[SevenNet-0 (machine-learned potential)] WMoCSi [Pmm2] (remark: doubtful: it relaxed to a cell whose proportions differ from the given one's by over 8%): unit cell volume = 52.85 Å³, number of atoms in the cell = 4
[r²SCAN+rVV10] tetragonal In₄Rb [I4/mmm, No. 139]: unit cell volume (Z = 2) = 301.8 Å³
[r²SCAN+U+rVV10] Rb2AgFeCl6 [Fm-3m]: unit cell volume (Z = 4) = 1021 Å³, volume per atom = 25.53 Å³
[vdW-DF3-opt2] trigonal La₂PoI₂ [P3̄m1, No. 164]: volume of the conventional unit cell = 195.2 Å³, number of formula units Z = 1
[PBEsol] hexagonal Pt₂Te [P6₃/mmc, No. 194]: volume of the conventional unit cell (Z = 2) = 115.0 Å³, volume per atom = 19.17 Å³
[EAM (force field)] tetragonal Co₂Fe [I4/mmm, No. 139]: conventional cell volume = 67.64 Å³, number of atoms in the cell = 6, volume per atom = 11.27 Å³
[PBEsol] tetragonal MgPt₆Li [P4/mmm, No. 123]: volume of the conventional unit cell (8 atoms) = 115.6 Å³
[HSE06] hexagonal Bi₂Tl₂Ca [P6₃/mmc, No. 194]: cell volume V (10 atoms) = 364.0 Å³
[r2SCAN] rhombohedral WNb₂Ta₂C₅ [R3̄m, No. 166]: unit cell volume (hexagonal axes, 30 atoms) = 333.1 Å³
[PBEsol] tetragonal Co₄FeRe₅ [P4/mmm, No. 123] (remark: doubtful): conventional cell volume (Z = 1) = 124.2 Å³, volume per atom = 12.42 Å³
[GFN1-xTB (tight binding)] hexagonal SiC [P6₃mc, No. 186]: cell volume (Z = 16) = 361.3 Å³, volume per atom = 11.29 Å³
[PBEsol] Rb2K2HgP2 [R-3m]: volume of the conventional unit cell (hexagonal axes, Z = 3) = 774.8 Å³, volume per atom = 36.90 Å³
[PBE] C15 HfNi2 [Fd-3m]: conventional cell volume = 331.7 Å³, number of atoms in the cell = 24, volume per atom = 13.82 Å³
[MACE-MPA-0 (machine-learned potential)] tetragonal Nb₂SrBaO₆ [P4/mmm, No. 123]: unit cell volume = 139.3 Å³, number of formula units Z = 1
[r²SCAN+D3(BJ)-ATM] monoclinic AuAsO₄ [C2/c, No. 15]: conventional cell volume (Z = 4) = 356.6 Å³
[MACE-MPA-0 (machine-learned potential)] rhombohedral Ga₂In₂ScN₅ [R3m, No. 160]: unit cell volume (hexagonal axes) = 422.6 Å³, number of atoms in the cell = 30, volume per atom = 14.09 Å³